Simulation summary

* CdHgS2 [Pmc2_1]: SCAN+rVV10 unit cell volume 202.0 Å³, number of formula units Z 2, volume per atom 25.25 Å³
* TaMoCN [R3m]: MACE-MPA-0 (machine-learned potential) unit cell volume (hexagonal axes, Z = 3) 129.0 Å³
* Ag2Sc2CdInAl2 [Cmmm]: GGA-PBEsol unit cell volume (Z = 2) 299.9 Å³
* Hf6Co4Si3Ge3 [Amm2]: GGA-PBEsol unit cell volume 485.0 Å³, number of formula units Z 2
* AgHg2Ga [R3m]: HSE unit cell volume (hexagonal axes, 12 atoms) 250.9 Å³
* BaMoO3 [P6_3/mmc]: r²SCAN unit cell volume 409.2 Å³, number of formula units Z 6
* CaPd2Sn [Pmmn]: r²SCAN+D3(BJ) unit cell volume 164.3 Å³, number of atoms in the cell 8
* TaZr4W5 [P4/mmm]: GGA-PBEsol unit cell volume (10 atoms) 178.6 Å³
* KTe3 [Cmcm]: GGA-PBE unit cell volume (16 atoms) 621.4 Å³
* Ga4TeSeS2 [Pm]: rSCAN unit cell volume 209.4 Å³, number of atoms in the cell 8
* InAlTe2 [C2/m]: SevenNet-0 (machine-learned potential) unit cell volume (8 atoms) 235.7 Å³
* Mg3NiGa9Si5 [P-62m]: GGA-PBE unit cell volume 314.5 Å³, number of formula units Z 1, volume per atom 17.47 Å³
* FeAlTiO5 [Cm]: r²SCAN+U unit cell volume 348.5 Å³, number of atoms in the cell 32
* InAl3P4 [Amm2]: OFR2 unit cell volume 344.7 Å³, number of formula units Z 2, volume per atom 21.54 Å³
* PtAg2Cu3 [P-6m2]: HSE unit cell volume 87.42 Å³, number of atoms in the cell 6
* Cd2Pb2SeTe3 [R3m]: r²SCAN unit cell volume (hexagonal axes) 937.6 Å³, number of formula units Z 3
* RbLuS2 [R-3m]: r²SCAN unit cell volume (hexagonal axes) 315.2 Å³, number of atoms in the cell 12
* La4CrWO12 [Amm2]: GGA-PBEsol unit cell volume 574.1 Å³, number of atoms in the cell 36
* Ta2NbC3 [P-6]: r²SCAN unit cell volume 73.08 Å³, number of formula units Z 1, volume per atom 12.18 Å³
* FePd2Pt5 [I4/mmm]: r²SCAN unit cell volume (Z = 2) 238.4 Å³
* Ta3Ir3Ge2Si [P-6]: MACE-MPA-0 (machine-learned potential) unit cell volume (Z = 1) 138.2 Å³
* BeIn15As15Se [Cm]: HSEsol unit cell volume 1736 Å³, number of formula units Z 2
* PbLa2Se4 [I-42d]: r²SCAN+rVV10 unit cell volume (28 atoms) 757.4 Å³
* wurtzite BP [P63mc]: GGA-PBEsol unit cell volume (4 atoms) 46.17 Å³
* YNi4B2 [P4_2/mnm]: r²SCAN unit cell volume (14 atoms) 153.2 Å³, volume per atom 10.94 Å³
* SiGe [P3m1]: PET-OMAD-S (machine-learned potential) unit cell volume 127.6 Å³, number of formula units Z 3
* gold monochloride (AuCl) [I4_1/amd]: vdW-DF-cx unit cell volume 389.6 Å³, number of atoms in the cell 16
* B20 nickel monosilicide [P2_13]: r²SCAN unit cell volume (8 atoms) 88.88 Å³
* W2Ru3Ag3 [Amm2]: GGA-PBEsol unit cell volume 240.2 Å³, number of atoms in the cell 16
* C10H12MnN2O8S2 [P2_1/c]: r²SCAN+rVV10 unit cell volume (Z = 2) 687.4 Å³, volume per atom 9.820 Å³
* ScNbN2 [R-3m]: GGA-PBE unit cell volume (hexagonal axes, 12 atoms) 131.8 Å³, volume per atom 10.98 Å³
* AlGa3P2Sb2 [Cm]: rev-vdW-DF2 unit cell volume 378.4 Å³, number of formula units Z 2